{"formula": "orthorhombic InMgTi", "sg": "Pmmn, No. 59", "xc": "r2SCAN", "maximum ρλ over the transport axes [×10⁻¹⁶ Ω m²]": 50.9}
{"formula": "tetragonal CdMgSe4Zn2", "sg": "I-42m, No. 121", "xc": "r²SCAN+rVV10 and r²SCAN", "remark": "signs depend on the cell's orientation", "e14 [C/m2]": 0.17, "e36 [C/m2]": 0.12}
{"formula": "RaSrBr4", "sg": "R-3m", "case": "+3% biaxial strain in the (0001) plane, other dimensions held", "xc": "PBEsol", "calculated minimum vertical band gap [eV]": 4.210}
{"formula": "orthorhombic Ba2Pd3Zn5", "sg": "Ibam, No. 72", "xc": "r2SCAN", "real part of the dielectric function at 633 nm": -11, "imaginary permittivity ε″ at 633 nm": 16}
{"formula": "rhombohedral SbSeY2", "sg": "R-3m, No. 166", "xc": "r2SCAN", "mass density [g/cm^3]": 5.85, "cohesive energy [eV/atom]": 5.04, "DOS at the Fermi level [per eV per atom]": 0.372}
{"formula": "orthorhombic AuClTe2 (001) surface", "sg": "Cmcm, No. 63", "case": "outermost layer Te, subsurface AuCl", "xc": "r²SCAN+rVV10", "workfunction [eV]": 5.6}
{"formula": "tetragonal Ag2Ca5Cd", "sg": "I4/mcm, No. 140", "xc": "r2SCAN", "modulus of rigidity (G) [GPa]": 14.2, "modulus of elasticity in tension [GPa]": 36.8, "ν": 0.30, "mass density [g/cm^3]": 3.61, "B [GPa]": 30.3, "A^U": 0.40}
{"formula": "tetragonal Mn5NbTi4", "sg": "P4/mmm, No. 123", "xc": "r2SCAN", "ω_p [eV]": 4.07, "rms electron group velocity at E_F [×10⁵ m/s]": 3.44, "interconnect figure of merit ρλ [×10⁻¹⁶ Ω m²]": 11.1, "ħω_p,min [eV]": 2.69, "maximum plasma energy ħω_p [eV]": 4.61, "resistivity scaling figure of merit ρλ for the best axis [×10⁻¹⁶ Ω m²]": 8.45}
{"formula": "rhombohedral Au3RbSi", "sg": "R3m, No. 160", "case": "ε_biax = +0.5% in the (11-20) plane", "xc": "HSE06", "calculated VBM–CBM gap [eV]": 0.3}
{"formula": "orthorhombic K2Po4Zn3", "sg": "Ibam, No. 72", "case": "treated as non-magnetic", "xc": "r2SCAN", "mass density [g/cm^3]": 5.97, "cohesive energy [eV/atom]": 2.26}
{"formula": "orthorhombic HfLiS4Sn", "sg": "Imma, No. 74", "xc": "r2SCAN", "mean atoms-in-molecules (AIM) basin volume for Li [Å3]": 3.9, "mean atoms-in-molecules (AIM) basin volume for Hf [Å3]": 12.4, "mean atoms-in-molecules (AIM) basin volume for Sn [Å3]": 17.1, "mean atoms-in-molecules (AIM) basin volume for S [Å3]": 30.5}
{"formula": "amorphous Al0.7La0.3O0.91N0.39 on GaN", "xc": "r²SCAN with hybrid band edges", "remark": "a learned potential made the glass; this method failed a lab check: barrier for electrons", "CBO (Al0.7La0.3O0.91N0.39 relative to GaN) [eV]": 1.73}